Calculations on Nb4Ge3C (space group P-43m) with PET-MAD-S 1.6 (machine-learned potential) yield a conventional cell volume of 171.4 Å³ and a number of formula units Z of 1. With r²SCAN+rVV10, we obtain for C₁₆H₁₈N₄S₂ (space group P2₁/c, monoclinic) a unit-cell volume (Z = 2) of 786.4 Å³ and a volume per atom of 9.830 Å³. Calculations on Na3SrNiGe (space group P-3m1) with DFT-r2SCAN yield a volume of the conventional unit cell (12 atoms) of 398.9 Å³. Calculations on SnBe₂O₄ (space group R3̄, rhombohedral) with DFT-r2SCAN yield a volume of the unit cell (hexagonal axes) of 1314 Å³ and a number of atoms in the cell of 126. Calculations on Y2Pt2In (space group Immm) with PET-OMat-S (machine-learned potential) yield a unit cell volume (10 atoms) of 223.3 Å³. With DFT-r2SCAN, we obtain for AlIn₂AsSb₂ (space group Imm2, orthorhombic) a volume of the conventional unit cell (12 atoms) of 368.4 Å³. Calculations on Zn₂CoK₂O₄ (space group C2/c, monoclinic) with PBE+U yield a volume of the conventional unit cell (36 atoms) of 549.0 Å³. With DFT-r2SCAN, we obtain for Ag₂WMg (space group P2/m, monoclinic) a cell volume of 1363 Å³, a number of atoms in the cell of 80 and a volume per atom of 17.04 Å³. Calculations on Rb₃CsC₄N₄ (space group Fmm2, orthorhombic) with DFT-r2SCAN yield a cell volume V (48 atoms) of 1322 Å³. Calculations on CuNi₂Si₂ (space group C2/m, monoclinic) with DFT-r2SCAN yield a cell volume of 1886 Å³, a number of formula units Z of 32 and a volume per atom of 11.79 Å³. Calculations on Ru₅La₂B₄ (space group Fmmm, orthorhombic) with DFT-r2SCAN yield a cell volume (44 atoms) of 632.7 Å³ and a volume per atom of 14.38 Å³. Calculations on V₃YO₉ (space group C2/c, monoclinic) with DFT-r2SCAN yield a unit cell volume (52 atoms) of 952.6 Å³ and a volume per atom of 18.32 Å³. With DFT-PBEsol, we obtain for Al₄GaSb₅ (space group Cm, monoclinic) a unit-cell volume (20 atoms) of 583.9 Å³. With DFT-PBE, we obtain for SrGeS₃ (space group R32, rhombohedral) a unit-cell volume (hexagonal axes) of 731.4 Å³, a number of formula units Z of 6 and a volume per atom of 24.38 Å³. With DFT-PBEsol, we obtain for Ti₃₉S₄₀ (space group Cm, monoclinic) a volume of the conventional unit cell (158 atoms) of 2277 Å³ and a volume per atom of 14.41 Å³. Calculations on SrTl₃Br₅ (space group P2₁2₁2₁, orthorhombic) with r²SCAN+rVV10 yield a volume of the unit cell of 1173 Å³ and a number of formula units Z of 4.